Simulation summary

1. kesterite Ag2ZnGeS4 [I-4]: r2SCAN+SOC (remark: doubtful: it includes the strain energy of another functional's geometry) heat of formation -0.50 eV atom⁻¹ [observed: Ag2ZnGeS4 (phase not stated): formation enthalpy = -449.2 kJ/mol (298 K)]
2. ordered CdSi0.5Ge0.5P1.5As0.5 [P1, No. 1]: PET-MAD-S 1.6+D3(BJ) (machine-learned potential) heat of formation -0.20 eV atom⁻¹